Computed values

Y2ThRu6 [C2/c] | PBEsol | volume of the conventional unit cell (72 atoms) 1264 Å³ | volume per atom 17.55 Å³
Ag-Ga-Zn compound AgGaZn$_{5}$ [P4/mmm] | N12 | volume of the conventional unit cell 114.4 Å³ | number of formula units Z 1 | volume per atom 16.35 Å³